Computed values

Task: estimate the DFT (LDA) result for Ba2MgS2Br2 in No. 139 ((100) in-plane biaxial strain of -1%).
Answer: calculated smallest valence-to-conduction band gap at the same k-point 2.611 eV

Task: estimate the DFT (PBEsol) result for Pb4CdSe2Te3 in R3m (remark: doubtful: the gap is so narrow that the bands may be inverted).
Answer: electron band mass 0.50 m_0

Task: estimate the r2SCAN+rVV10 result for Cs2CeNdS4 in No. 164.
Answer: EFG V_zz (Cs) -15.3 ×10²¹ V/m², EFG asymmetry parameter η at the Cs site 0.00, Cs NQCC (absolute value) 1.27 MHz and highest nuclear quadrupole resonance frequency of cesium 0.271 MHz

Task: estimate the r2SCAN+rVV10 result for Ag3VSe2S2 in No. 35.
Answer: c_v at 298 K 0.310 J/g·K

Task: estimate the r2SCAN+U result for LiV2O5 in Pmn21.
Answer: E_form -2.41 eV per atom

Q: What does r2SCAN+rVV10 give for Cs6HF5 in No. 12?
A: The distance to the convex hull is 4 meV atom⁻¹, the cohesive energy (E_coh) is 3.43 eV per atom and the mass density is 4.60 g/cm³.

Task: estimate the DFT (r2SCAN) result for Zr3NiIr2Zn2Ga in Amm2.
Answer: Zr 4d projected DOS at the Fermi level (states/eV per Zr atom) 0.88, Ni 3d projected DOS at the Fermi level (states/eV per Ni atom) 0.45, Ir 5d projected DOS at the Fermi level (states/eV per Ir atom) 0.41, Zn 3d projected DOS at the Fermi level (states/eV per Zn atom) 0.013, Ga 4s projected DOS at the Fermi level (states/eV per Ga atom) 0.042 and Ga 4p projected DOS at the Fermi level (states/eV per Ga atom) 0.52

Task: estimate the r2SCAN+rVV10 result for CsThTe2Br in P21/m.
Answer: E_form -1.63 eV per atom

Task: estimate the hybrid DFT (HSE06) result for a S antisite on the Zn site (S(Zn)) in Mg2ZnS3 in No. 9.
Answer: (−/2−) thermodynamic transition level above the valence band edge 2.45 eV and (−/2−) thermodynamic transition level below the conduction band edge 1.65 eV

Task: estimate the r2SCAN+U result for NiTiTeO6 in No. 163.
Answer: average QTAIM atomic volume of Ni 9.6 Å3, average QTAIM atomic volume of Ti 6.8 Å3, average QTAIM atomic volume of Te 8.4 Å3 and average QTAIM atomic volume of O 12.3 Å3

Task: estimate the DFT (r2SCAN) result for Ba2Pt4ZnGa3 in P-4m2.
Answer: density of states at the Fermi energy 0.44 per eV per atom

Q: What does DFT (r2SCAN) give for Sc2Rh4GeSi in Amm2?
A: The intraband plasma frequency is 3.87 eV, the rms Fermi velocity ⟨v_F²⟩^(1/2) is 4.41 ×10⁵ m/s, the ρ·λ is 15.6 ×10⁻¹⁶ Ω m², the ω_p,min is 3.60 eV, the maximum plasma frequency is 4.04 eV and the resistivity scaling figure of merit ρλ for the best axis is 14.1 ×10⁻¹⁶ Ω m².

Q: What does DFT (r2SCAN) give for Y2AgAl8 in No. 123?
A: The E_form is -0.29 eV per atom.

Task: estimate the DFT (r2SCAN) result for Ni7PtSi8 in No. 2.
Answer: intraband plasma frequency 4.33 eV, rms Fermi velocity ⟨v_F²⟩^(1/2) 5.84 ×10⁵ m/s, ρ·λ 16.4 ×10⁻¹⁶ Ω m², ω_p,min 3.91 eV, maximum plasma frequency 4.68 eV and resistivity scaling figure of merit ρλ for the best axis 15.3 ×10⁻¹⁶ Ω m²

Task: estimate the DFT (r2SCAN) result for ZrNi3 deposited on 3C-SiC(001).
Answer: interfacial energy per unit area (γ_int) 1.54 J m⁻²

Task: estimate the DFT (r2SCAN) result for V4GaGeC2 in No. 187.
Answer: compression modulus 195 GPa